First-principles data

* NaPbMnO<sub>4</sub> [Imma, #74]: r2SCAN+U magnetic moment 0.00 μB/formula unit
* skutterudite Co<sub>2</sub>Ge<sub>3</sub>S<sub>3</sub>: r2SCAN meta-GGA magnetic moment 0.00 μB per formula unit
* KFePO4 [P-1]: r2SCAN+U magnetic moment per formula unit 0.00 μB
* FeCoIn [I4mm, #107]: DFT (PBEsol) (remark: another spin order may be lower) net moment 3.93 μB/formula unit
* Li<sub>3</sub>V<sub>2</sub>O<sub>5</sub> [P-1, #2]: r2SCAN+U (remark: the magnetic order is undecided) net magnetic moment 1.0 μB per formula unit
* Ag3CrF8 [C222]: r2SCAN+U total spin moment per formula unit 0.00 μB
* LuCu<sub>2</sub>ScS<sub>4</sub> [Pm, #6]: r2SCAN meta-GGA magnetic moment 0.00 μB per formula unit
* MnReI<sub>2</sub>Cl<sub>4</sub> [C2, #5]: r2SCAN+U magnetic moment per formula unit 0.00 μB
* MnCo<sub>2</sub>Al<sub>3</sub> [Cmmm, #65]: HSE06 hybrid DFT (remark: not the ground state) magnetic moment 0.00 μB/formula unit
* NaTl<sub>2</sub>MnO<sub>3</sub> [P4<sub>2</sub>/mnm, #136]: r2SCAN meta-GGA total magnetic moment 0.00 μB per formula unit
* KPuO2(CO3) [P63/mmc]: r2SCAN+U magnetic moment 0.00 μB/formula unit
* HfRu<sub>2</sub>P<sub>2</sub> [I4/mmm, #139]: DFT (PBE) total spin moment 0.00 μB per formula unit
* CsY<sub>18</sub>Au<sub>38</sub> [Fmm2, #42]: r2SCAN meta-GGA net magnetic moment per formula unit 0.00 μB
* Sc<sub>4</sub>Pb<sub>2</sub>N [I4/mmm, #139]: r2SCAN meta-GGA net magnetic moment 0.59 μB/formula unit
* Co<sub>6</sub>PdRu [Pmm2, #25]: r2SCAN-L (remark: another spin order may be lower) net moment 10.87 μB/formula unit
* ThOTe [P4/nmm]: DFT-LDA total magnetic moment 0.00 μB per formula unit
* Ni<sub>6</sub>PtCu<sub>2</sub> [C2/m, #12]: r2SCAN meta-GGA total magnetic moment 4.33 μB/formula unit
* Ru<sub>7</sub>Co [P-6m2, #187]: r2SCAN meta-GGA (remark: other calculations of this phase find no net moment) net moment per formula unit 1.73 μB
* Tl2MgF4 [I4/mmm]: DFT (PBE) net moment 0.00 μB per formula unit
* CoMnO3 [R-3]: r2SCAN+rVV10 net magnetic moment per formula unit 0.00 μB
* K<sub>2</sub>NaBa<sub>2</sub>Bi<sub>3</sub> [I-42m, #121]: r2SCAN+rVV10 total magnetic moment per formula unit 0.00 μB
* AgBiS<sub>2</sub> [Fd-3m, #227]: r2SCAN+rVV10 magnetic moment per formula unit 0.00 μB
* Hf<sub>3</sub>Ru<sub>2</sub>RhSn<sub>3</sub> [P-62m, #189]: r2SCAN meta-GGA net moment per formula unit 0.00 μB
* K<sub>2</sub>PtF<sub>6</sub> [P-3m1, #164]: DFT (PBE) net magnetic moment 0.00 μB per formula unit